First-principles data

r²SCAN+rVV10 predicts that Si₂TeS₂ (Cc) has a modulus of elasticity in shear of 7 GPa and a Young modulus of 18 GPa.